DFT results

formula  symmetry  system  functional  remark  result
Y3Ni8Ag  R3m  -  r2SCAN  -  rigidity modulus 57.3 GPa; modulus of elasticity in tension 151 GPa; Poisson ratio (ν) 0.31; density 8.07 g/cc; bulk modulus (K) 135 GPa; universal anisotropic index 0.14
BaZnAs2O7  P21/c  -  r2SCAN  -  conduction-band effective mass 0.46 m0
beta-Li3PO4  -  Mn substituting for Li  DD-RSH-CAM  -  (+2/+1) charge transition level above the VBM 1.90 eV; (+2/+1) charge transition level below the CBM 9.04 eV; (+1/-1) charge transition level above the VBM 8.51 eV; (+1/-1) charge transition level below the CBM 2.43 eV; (-1/-2) charge transition level above the VBM 10.49 eV; (-1/-2) charge transition level below the CBM 0.45 eV
F-43m CuBr(100) on P-4m2 AlGaAs2(001) [zincblende (100)], fit 4  -  -  r²SCAN+rVV10 with HSE06 band edges  not checked against measurements  Ev(CuBr) - Ev(AlGaAs2) -0.04 eV; Ec(CuBr) - Ec(AlGaAs2) 0.40 eV
ErNi2B2C  I4/mmm  -  r2SCAN  -  cell volume per atom 10.6 Å³ per atom
SrY2S2F4  I4/mmm  -  r2SCAN  -  incompressibility 102 GPa
BaAl2Si2  Cmcm  (010) slab, terminated by Ba over 2 Al  r2SCAN  -  WF 3.25 eV
Al7PAs6  R3m  neutral As vacancy (site 6 of 6), calculated in a cell of 42 atoms  WC  doubtful: the moment doesn't fit the electron count, so bands are partly filled on this k-mesh  total spin moment ms of the cell 0.770 μ_B; largest on-site spin moment 0.070 μ_B
TaWMoS6  Cm  +1% (001) biaxial strain  rev-vdW-DF2  -  average DOS within approximately ±0.2 eV of the Fermi level 0.329 states/eV per atom; strain energy 1.310 meV per atom; direction-averaged in-plane stress σip (positive for tension) 1.316 GPa
Heusler Ni2VSn  Fm-3m  -  BEEF-vdW  -  formation energy per atom -0.11 eV/atom
Hg4OF6  P63mc  -  r2SCAN  -  ωLO,max 520 1/cm
Rb2C6O4Br2·2H2O  P21/c  -  r²SCAN+rVV10  -  second-order elastic constant C46 -3.4 GPa
ordered W0.5Mo0.5  Fd-3m  (111) slab, slab thickness = 10.9 Å  r2SCAN  -  theoretical electronic band gap 0.00 eV
KNaSe  P4/nmm  -  MACE-MPA-0 (machine-learned potential)  -  lowest q = 0 optical phonon frequency ν_opt (minus sign if imaginary) 75.28 1/cm
La4As2O9  P1  -  r²SCANh  -  cell volume per atom 19.9 Å³ per atom
CsAgBr2  P4/nmm  -  PBEsol+D3(BJ)  -  conduction-band effective mass 0.25 m0
Sr2Pd6ZnSi  C2/m  -  r2SCAN  -  Im ε_inter at ħω = 0.5 eV 54; Im ε_inter at ħω = 0.75 eV 23; Im ε_inter at ħω = 1 eV 19; Im ε_inter at ħω = 1.25 eV 17; Im ε_inter at ħω = 1.5 eV 17; Im ε_inter at ħω = 2 eV 19
Zn2InAsSe2  Imm2  temperature: 300  Boltzmann equation in r²SCAN+rVV10  -  mean phonon thermal conductivity κph at 300 K calculated using r2SCAN with van der Waals corrections 10.5 W m-1 K-1; minimum principal component of κph(300 K) from the BTE at the r²SCAN level 9.84 W m-1 K-1; κL,max/κL,min at 300 K (r2SCAN, BTE) 1.11; average phonon linewidth-to-frequency ratio at 300 K from the Boltzmann transport equation with r2SCAN 1.35 %; ratio of coherence conductivity κc to total lattice thermal conductivity κL at 300 K (BTE with the r2SCAN functional) 0.90 %
Sr3Ga2Sb4  C2/c  -  HSE06  -  theoretical smallest valence-to-conduction band separation at the same k-point 0.61 eV; bandgap calculated with spin–orbit coupling (SOC) 0.39 eV; theoretical direct band gap with SOC 0.50 eV
Mg(NO3)2  Pa-3  p-type carriers  r²SCAN with spin–orbit coupling  The holes are so heavy that they may hop rather than move in bands, which the calculation assumes  peak thermoelectric power factor per relaxation time at 300 K 4.1 ×10¹⁰ W/(m K² s); peak thermoelectric power factor per relaxation time at 600 K 5.7 ×10¹⁰ W/(m K² s); peak thermoelectric power factor per relaxation time at 900 K 6.4 ×10¹⁰ W/(m K² s)
YBiO2F2  P-4m2  -  r2SCAN  -  ΔE(VB1–VB2) 1.82 eV
BaCa2Pt7B2  R-3m  -  r2SCAN  -  Vzz(Ba) 25.1 ×10²¹ V/m²; EFG asymmetry parameter η at the Ba site 0.00; magnitude of CQ(Ba) 143 MHz; highest-frequency Ba NQR line 71.7 MHz; Vzz(Ca) 0.04 ×10²¹ V/m²
SrPdSn6  Amm2  -  r2SCAN  -  450 nm reflectance 68 %; 550 nm reflectance 71 %; 633 nm reflectance 71 %; 650 nm reflectance 71 %
GeAsSe(001) covered by ScAlN2(010) [wurtzite (10-10)]  -  -  r²SCAN+rVV10 with HSE06 band edges  -  Ev(ScAlN2) - Ev(GeAsSe) -0.377 eV; Ec(ScAlN2) - Ec(GeAsSe) 1.56 eV
Ca2RhCu2  Immm  -  r2SCAN  -  hyperbolic bandwidth 0.00 eV; mean imaginary dielectric constant ε₂ due to interband transitions at wavelengths of 800 to 2500 nm 24
Sc2Zn3  Cmcm  -  r2SCAN  -  rigidity modulus 51.4 GPa; modulus of elasticity in tension 128 GPa; Poisson ratio (ν) 0.24; density 5.30 g/cc; bulk modulus (K) 80.2 GPa; universal anisotropic index 0.42
C15H17BrO3S  P-1  -  r2SCAN  -  bandgap (r2SCAN, SOC not included) 3.56 eV
Y4Cu3Ir  Im-3m  -  optB88-vdW  -  average DOS within approximately ±0.4 eV of the Fermi level 0.675 states/eV per atom
Al2CrCl8  Pca21  -  r²SCAN+U+rVV10  -  energy above the convex hull 21 meV per atom; density 2.30 g/cc
UIrPt4  F-43m  -  r2SCAN  -  Im ε_inter at ħω = 0.5 eV 94; Im ε_inter at ħω = 0.75 eV 79; Im ε_inter at ħω = 1 eV 78; Im ε_inter at ħω = 1.25 eV 58; Im ε_inter at ħω = 1.5 eV 43; Im ε_inter at ħω = 2 eV 32
BaSrBiF2  I4mm  -  r²SCAN+rVV10  -  Fermi-level density of states g(EF) in the presence of SOC 0.16 per eV per atom
CaSc3Ga4  P4/mmm  -  r2SCAN  -  Sc 3d orbital occupancy per atom 1.9; band center ε_3d − EF of occupied Sc states -1.85 eV; Ga 4s orbital occupancy per atom 1.3; band center ε_4s − EF of occupied Ga states -6.48 eV; Ga 4p orbital occupancy per atom 2.5; band center ε_4p − EF of occupied Ga states -2.37 eV